{"formula": "Ge₃O₉Sb₂", "sg": "P6₃/m, no. 176", "xc": "r²SCAN+rVV10 and r²SCAN", "electron Fröhlich parameter α_e": 2.76, "binding energy of the electron polaron [meV]": 178, "electron effective mass including polaronic renormalisation [m_0]": 2.1, "valence-band Fröhlich constant": 3.12, "polaron binding energy for holes [meV]": 203, "polaron mass for holes [m_0]": 3.1}
{"formula": "AgGeInS₄", "sg": "I4̄, no. 82", "xc": "DFT-r2SCAN", "electron Fröhlich parameter α_e": 0.595, "binding energy of the electron polaron [meV]": 19, "electron effective mass including polaronic renormalisation [m_0]": 0.27, "valence-band Fröhlich constant": 1.55, "polaron binding energy for holes [meV]": 50, "polaron mass for holes [m_0]": 2.1}
{"formula": "MgV2O2F8", "sg": "C2/m", "xc": "r²SCAN+rVV10 and r²SCAN", "electron Fröhlich parameter α_e": 14.3, "valence-band Fröhlich constant": 11.9, "average ħω_LO [meV]": 62}
{"formula": "F₂O₆P₂Zr", "sg": "P3̄m1, no. 164", "xc": "r²SCAN+rVV10 and r²SCAN", "electron Fröhlich parameter α_e": 3.63, "binding energy of the electron polaron [meV]": 298, "electron effective mass including polaronic renormalisation [m_0]": 3.5, "valence-band Fröhlich constant": 5.18, "polaron binding energy for holes [meV]": 435, "average ħω_LO [meV]": 78}
{"formula": "Ca₂GaS₅Sc", "sg": "Cmc2₁, no. 36", "xc": "DFT-r2SCAN", "electron Fröhlich parameter α_e": 1.81, "binding energy of the electron polaron [meV]": 68, "electron effective mass including polaronic renormalisation [m_0]": 0.89, "valence-band Fröhlich constant": 2.01, "polaron binding energy for holes [meV]": 77, "polaron mass for holes [m_0]": 1.2}
{"formula": "BrLaMoO₄", "sg": "Pc, no. 7", "xc": "DFT-r2SCAN", "electron Fröhlich parameter α_e": 6.95, "valence-band Fröhlich constant": 3.60, "polaron binding energy for holes [meV]": 162, "average ħω_LO [meV]": 43}
{"formula": "ilmenite AgSbO3", "sg": "R-3", "xc": "DFT-r2SCAN", "electron Fröhlich parameter α_e": 1.20, "binding energy of the electron polaron [meV]": 57, "electron effective mass including polaronic renormalisation [m_0]": 0.32, "valence-band Fröhlich constant": 3.70, "polaron binding energy for holes [meV]": 185, "polaron mass for holes [m_0]": 6.7}
{"formula": "MgSb2O4", "sg": "P42/mbc", "xc": "DFT-r2SCAN", "electron Fröhlich parameter α_e": 2.51, "binding energy of the electron polaron [meV]": 145, "electron effective mass including polaronic renormalisation [m_0]": 2.4, "valence-band Fröhlich constant": 3.11, "polaron binding energy for holes [meV]": 182, "polaron mass for holes [m_0]": 5.0}
{"formula": "Mg2ZnMoN4", "sg": "I-42m", "xc": "DFT-r2SCAN", "electron Fröhlich parameter α_e": 0.992, "binding energy of the electron polaron [meV]": 78, "electron effective mass including polaronic renormalisation [m_0]": 0.69, "valence-band Fröhlich constant": 1.35, "polaron binding energy for holes [meV]": 106, "polaron mass for holes [m_0]": 1.5}
{"formula": "Ag₂SeTe₃Y₂", "sg": "Cm, no. 8", "xc": "r²SCAN+rVV10 and r²SCAN", "electron Fröhlich parameter α_e": 1.16, "binding energy of the electron polaron [meV]": 26, "electron effective mass including polaronic renormalisation [m_0]": 0.97, "valence-band Fröhlich constant": 0.773, "polaron binding energy for holes [meV]": 17, "polaron mass for holes [m_0]": 0.44}
{"formula": "BiSbTe2S", "sg": "R3m", "xc": "r²SCAN+rVV10 and r²SCAN", "electron Fröhlich parameter α_e": 0.306, "binding energy of the electron polaron [meV]": 6.3, "electron effective mass including polaronic renormalisation [m_0]": 0.11, "valence-band Fröhlich constant": 0.407, "polaron binding energy for holes [meV]": 8.4, "polaron mass for holes [m_0]": 0.21}
{"formula": "FGeN", "sg": "Cmc2₁, no. 36", "xc": "r²SCAN+rVV10 and r²SCAN", "electron Fröhlich parameter α_e": 1.42, "binding energy of the electron polaron [meV]": 88, "electron effective mass including polaronic renormalisation [m_0]": 0.46, "valence-band Fröhlich constant": 3.48, "polaron binding energy for holes [meV]": 221, "average ħω_LO [meV]": 60}
{"formula": "CaF₂", "sg": "P4₂/mnm, no. 136", "xc": "DFT-r2SCAN", "electron Fröhlich parameter α_e": 4.33, "binding energy of the electron polaron [meV]": 238, "electron effective mass including polaronic renormalisation [m_0]": 1.8, "valence-band Fröhlich constant": 12.2, "average ħω_LO [meV]": 52}
{"formula": "Cs₄F₁₀Mg₃", "sg": "Cmce, no. 64", "xc": "DFT-r2SCAN", "electron Fröhlich parameter α_e": 4.92, "binding energy of the electron polaron [meV]": 167, "electron effective mass including polaronic renormalisation [m_0]": 1.9, "valence-band Fröhlich constant": 21.9, "average ħω_LO [meV]": 32}
{"formula": "Ca3Sb2", "sg": "P-3m1", "xc": "r²SCAN+rVV10 and r²SCAN", "electron Fröhlich parameter α_e": 1.08, "binding energy of the electron polaron [meV]": 26, "electron effective mass including polaronic renormalisation [m_0]": 0.72, "valence-band Fröhlich constant": 0.952, "polaron binding energy for holes [meV]": 23, "polaron mass for holes [m_0]": 0.47}
{"formula": "CdGe₂O₅", "sg": "P1̄, no. 2", "xc": "DFT-r2SCAN", "electron Fröhlich parameter α_e": 1.46, "binding energy of the electron polaron [meV]": 90, "electron effective mass including polaronic renormalisation [m_0]": 0.35, "valence-band Fröhlich constant": 6.85, "average ħω_LO [meV]": 60}